DFT results

PBEsol gives Y2WN4 (Fddd) a conventional cell volume of 817.3 Å³, a number of formula units Z of 8 and a volume per atom of 14.59 Å³.

MACE-MPA-0 (machine-learned potential) gives Fe2CoNi2 (R-3m) a conventional cell volume (hexagonal axes) of 171.4 Å³, a number of atoms in the cell of 15 and a volume per atom of 11.43 Å³.

r²SCAN predicts that ZnZrF6 (Fm-3m) has a conventional cell volume of 522.6 Å³ and a number of atoms in the cell of 32.

PBEsol gives ordered Sr0.5Ca0.5Ag2O2 (C2) (remark: doubtful: it relaxed to a cell whose proportions differ from the given one's by over 8%) a conventional cell volume (20 atoms) of 322.2 Å³.

vdW-DF-cx gives L10 CoNi a conventional cell volume (2 atoms) of 20.96 Å³.

r²SCAN gives BeB144O23 (Cm) a conventional cell volume (Z = 2) of 2456 Å³ and a volume per atom of 7.310 Å³.

r2SCAN+rVV10 predicts that RbBrCl2 (Pnma) has a conventional cell volume of 481.1 Å³ and a number of formula units Z of 4.

PBEsol predicts that Ag8Cu (R-3) has a conventional cell volume (hexagonal axes) of 435.2 Å³ and a number of atoms in the cell of 27.

PBEsol predicts that Li (Fm-3m) has a conventional cell volume (4 atoms) of 80.71 Å³.

r2SCAN+rVV10 gives CsSmW2O8 (C2/c) a conventional cell volume (Z = 4) of 666.2 Å³.

GFN1-xTB (tight binding) predicts that InAlP2 (P-4m2) has a conventional cell volume (4 atoms) of 95.01 Å³ and a volume per atom of 23.75 Å³.

TM predicts that BeCdGeO4 (I-4) has a conventional cell volume (14 atoms) of 167.7 Å³.